Simulation summary

HSE06 hybrid DFT predicts that a V(As) center in Ti2Ir2BiAs (space group Pm, no. 6) (crystallographic site 1b, atomic coordinates (0.62, 0.5, 0.39)) (remark: further charges may be stable) has a (−3/−2) level relative to the valence band maximum of 1.00 eV and a (−3/−2) level's depth below the conduction band minimum of 0.24 eV.
r2SCAN + SOC predicts that Na4SeO5 (space group P-1, no. 2) has a r2SCAN Eg w/ SOC of 2.12 eV.
r2SCAN meta-GGA gives magnesium ditantalate (MgTa2O6) (space group Pbcn, no. 60) a root-mean-square displacement of oxygen atoms along a at 298 K of 0.074 Å, a u_rms(O) along b at 298 K of 0.075 Å and an rms thermal displacement of O atoms parallel to c at 298 K of 0.071 Å.
r2SCAN meta-GGA predicts that La3Al2Si2 (space group Immm, no. 71) has a plasma frequency ωp of 2.09 eV, an rms Fermi velocity ⟨v_F²⟩^(1/2) of 3.24 ×10⁵ m/s, a ρ0 × λ of 40.7 ×10⁻¹⁶ Ω m², an ωp,min of 0.90 eV, a highest plasma frequency ωp in any direction of 3.15 eV and a ρ0λ along the best axis of 19.7 ×10⁻¹⁶ Ω m².
r2SCAN+U+rVV10 predicts that K2CuMnCl5 (space group Cmc2_1, no. 36) has a Vzz(Cu) of 8.25 ×10²¹ V/m², a (Vxx − Vyy)/Vzz at the Cu site of 0.24, a magnitude of the Cu quadrupole coupling constant of 43.9 MHz, a max. NQR freq. (Cu) of 22.2 MHz, a Vzz(Mn) of -2.35 ×10²¹ V/m² and a (Vxx − Vyy)/Vzz at the Mn site of 0.89.
r2SCAN + SOC predicts that holes in AgIn5Te8 (space group P-42m) (remark: The undoped crystal's own electrons and holes change the coefficient by 10 μV/K or more up to 10¹⁸ per cm³ at 600 K and up to 10¹⁹ at 900 K, and the second set's often at heavier doping and lower temperature too. Those values, of which some even have their sign reversed, hang on the gap, and on giving electrons and holes the same relaxation time. r2SCAN usually makes a gap too narrow. HSE06 gives these bands a gap of 0.90 eV) has a Seebeck coefficient at 900 K and a carrier concentration of 1e+18 cm⁻³ of -128 uV/K, a Seebeck coefficient at 900 K and a carrier concentration of 1e+19 cm⁻³ of 436 uV/K, a Seebeck coefficient at 900 K and a carrier concentration of 1e+20 cm⁻³ of 315 uV/K and a Seebeck coefficient at 900 K and a carrier concentration of 1e+21 cm⁻³ of 130 uV/K.
r2SCAN meta-GGA predicts that La6Ag2Zn (space group P-3m1, no. 164) has a CIELAB lightness L* of 85, an a* of -3, a b* of 6 and a CIE 1976 a,b chroma of 6.
r2SCAN+rVV10 predicts that Hg2InSe (space group C2/m, no. 12) has a Hg 5d contribution to N(EF) in states per eV per Hg atom of 0.00, an In 5s contribution to N(EF) in states per eV per In atom of 0.001, an In 5p contribution to N(EF) in states per eV per In atom of 0.005 and a Se 4p contribution to N(EF) in states per eV per Se atom of 0.006.
r2SCAN with HSE06 band edges predicts that a P(Si) center in okayamalite (Ca2SiB2O7) has an E_ZPL (hole capture, initial charge -2) of 6.80 eV, an E_rel (h⁺ capture at q = -2) of 2.18 eV, an average vibrational quantum for hole capture by a center of charge -2 of 60 meV, a lower bound on the Huang–Rhys factor S for hole capture in charge state -2 of 36.5, a classical barrier for nonradiative hole capture in charge state -2 of 2.46 eV and a PL peak position for radiative hole capture by the -2 charge state of 4.62 eV.
r2SCAN meta-GGA gives AgHf2Ti (space group P4/mmm, no. 123) a D(E) averaged from about 0.2 eV below to about 0.2 eV above EF of 0.857 states/eV per atom and a ⟨vF⟩ of 2.636 10⁵ m/s.
r2SCAN meta-GGA predicts that Nb2BP (space group P63/mmc) has an elastic stiffness constant C11 of 347 GPa, an elastic stiffness constant C12 of 121 GPa, an elastic stiffness constant C13 of 146 GPa, an elastic stiffness constant C33 of 409 GPa and an elastic stiffness constant C44 of 203 GPa.
r2SCAN+rVV10 gives a-SiTeSe (atomic ratio Si:Te:Se = 29:31:40) (remark: a learned potential made the glass; its conductivities tend to be high) a minimum thermal conductivity κ_min at 300 K from the Cahill model of 0.22 W/(m K), a high-temperature amorphous limit of thermal conductivity (Cahill–Pohl) of 0.23 W/(m K), a longitudinal speed of sound of 2.09 km/s and a transverse sound velocity of 1.11 km/s.
r2SCAN + SOC predicts that silicon monoselenide (SiSe) (space group Cmc2_1, no. 36) (remark: The undoped crystal's own electrons and holes change the coefficient by 10 μV/K or more up to 10¹⁸ per cm³ at 600 K and up to 10¹⁹ at 900 K, and the second set's often at heavier doping and lower temperature too. Those values, of which some even have their sign reversed, hang on the gap, and on giving electrons and holes the same relaxation time. r2SCAN usually makes a gap too narrow. HSE06 gives these bands a gap of 1.01 eV) has a thermopower S (undoped, c direction, 300 K) of -494 uV/K, a thermopower S (undoped, c direction, 600 K) of -231 uV/K and a thermopower S (undoped, c direction, 900 K) of -159 uV/K.
r2SCAN meta-GGA predicts that MnGaPo2 (space group P-3m1, no. 164) has a magnetization μ_0M (r2SCAN) of 0.00 T.
r2SCAN + SOC gives Sr2FeSbO6 (space group I4/m, no. 87) an anisotropy constant K of -0.22 MJ/m³ and an anisotropy energy E_ani of -0.17 meV per magnetic atom.
r2SCAN meta-GGA gives Ca3Zn2Sn3 (space group Cmcm) a total DOS at the Fermi energy calculated with SOC of 0.19 per eV per atom.